1. V2SiO4 (Pnma), element: V: harmonic phonons in HSE06 (as a correction to r²SCAN's, with PBEsol+U's Born charges) first phononic band gap edge ratio ω_top/ω_bottom from HSE06 (1 when there is no gap) 1.03, zero-point vibrational energy calculated with HSE06 82.8 meV per atom, vibrational entropy at 298 K (HSE06) 104.3 J/(mol K), isochoric phonon heat capacity at 298 K (harmonic, HSE06 hybrid functional) 120.4 J/(mol K), mean vibration frequency ⟨ω⟩ of vanadium atoms at the HSE06 level 251 cm⁻¹, V mean force constant ⟨F⟩ from HSE06 220 N/m
2. Sc2TiGaC (P4/mmm): r2SCAN energy above the convex hull 52 meV per atom, crystal binding energy relative to isolated atoms 5.36 eV per atom, DOS at the Fermi level 0.45 per eV per atom, bare electronic specific heat coefficient γ 5.30 mJ/(mol K²), crystallographic density Dx 4.41 g/cm^3
3. ZrFe4P2 (P4_2/mnm): PBEsol, harmonic, at constant volume (remark: relaxed again to a volume 9% smaller than its try's) vibrational heat capacity at 298 K from PBEsol harmonic phonon calculations 149.8 J/(mol K)
4. LiMgAsO4 (Pnma): r2SCAN constant-volume heat capacity at 50 K 12.6 J/(mol K), constant-volume heat capacity at 100 K 45.5 J/(mol K), constant-volume heat capacity at 200 K 98.0 J/(mol K), constant-volume heat capacity at 298 K 126.0 J/(mol K), constant-volume heat capacity at 600 K 158.2 J/(mol K), constant-volume heat capacity at 1000 K 168.0 J/(mol K)
5. Ba3Ag2Ga4 (C2/m): r2SCAN energy above the convex hull 115 meV per atom, crystal binding energy relative to isolated atoms 2.95 eV per atom, DOS at the Fermi level 0.50 per eV per atom, bare electronic specific heat coefficient γ 10.62 mJ/(mol K²), crystallographic density Dx 5.78 g/cm^3
6. ordered V3Ge0.5Si0.5 (Pm-3): r2SCAN energy above the convex hull 0.0 meV per atom, crystal binding energy relative to isolated atoms 5.02 eV per atom, DOS at the Fermi level 1.13 per eV per atom, bare electronic specific heat coefficient γ 10.68 mJ/(mol K²), crystallographic density Dx 6.48 g/cm^3
7. HfRhGa (P-62m): r2SCAN energy above the convex hull 0.0 meV per atom, crystal binding energy relative to isolated atoms 5.75 eV per atom, DOS at the Fermi level 0.70 per eV per atom, bare electronic specific heat coefficient γ 4.95 mJ/(mol K²), crystallographic density Dx 11.77 g/cm^3, DFT+SOC formation energy -0.875 eV per atom
8. YPd (Pnma): r2SCAN energy above the convex hull 0.0 meV per atom, crystal binding energy relative to isolated atoms 5.03 eV per atom, DOS at the Fermi level 0.66 per eV per atom, bare electronic specific heat coefficient γ 3.08 mJ/(mol K²), crystallographic density Dx 7.29 g/cm^3
9. Pd31Si12 (P321): r2SCAN energy above the convex hull 51 meV per atom, crystal binding energy relative to isolated atoms 4.84 eV per atom, DOS at the Fermi level 0.40 per eV per atom, bare electronic specific heat coefficient γ 40.9 mJ/(mol K²), crystallographic density Dx 9.87 g/cm^3
10. Hf3ZrAu2 (P4mm): r2SCAN energy above the convex hull 1 meV per atom, crystal binding energy relative to isolated atoms 5.73 eV per atom, DOS at the Fermi level 0.33 per eV per atom, bare electronic specific heat coefficient γ 4.68 mJ/(mol K²), crystallographic density Dx 13.77 g/cm^3, DFT+SOC formation energy -0.479 eV per atom
11. Y2Ru2Zn (C2/c): r2SCAN energy above the convex hull 43 meV per atom, crystal binding energy relative to isolated atoms 4.79 eV per atom, DOS at the Fermi level 0.62 per eV per atom, bare electronic specific heat coefficient γ 7.35 mJ/(mol K²), crystallographic density Dx 7.39 g/cm^3
12. MgSc2Sn (P4/mmm): PBEsol wavenumber of the lowest-lying optical phonon at the Brillouin zone centre (negative if imaginary) 141.3 cm⁻¹, average linear thermal expansion coefficient at room temperature 13.50 ×10⁻⁶ K⁻¹, macroscopic Grüneisen parameter at room temperature 1.476, isobaric heat capacity Cp at room temperature 98.52 J/(mol K), entropy at 298.15 K 133.92 J/(mol K)
13. La6Mg23C (Fm-3m): r2SCAN energy above the convex hull 0.0 meV per atom, crystal binding energy relative to isolated atoms 2.49 eV per atom, DOS at the Fermi level 0.75 per eV per atom, bare electronic specific heat coefficient γ 52.8 mJ/(mol K²), crystallographic density Dx 3.03 g/cm^3
14. VSi2C3 (Cmc21), Cmc21 order with 33% unlike pairs: PBEsol+DMFT coefficient of the T-linear term in the electronic heat capacity 7.458 mJ/(mol K²)
15. VWGe4 (C2/m): PBEsol+DMFT coefficient of the T-linear term in the electronic heat capacity 6.570 mJ/(mol K²)
16. Ba7Ti2Ta4O21 (R-3m): r2SCAN constant-volume heat capacity at 50 K 143 J/(mol K), constant-volume heat capacity at 100 K 337 J/(mol K), constant-volume heat capacity at 200 K 568 J/(mol K), constant-volume heat capacity at 298 K 680 J/(mol K), constant-volume heat capacity at 600 K 796 J/(mol K), constant-volume heat capacity at 1000 K 830 J/(mol K)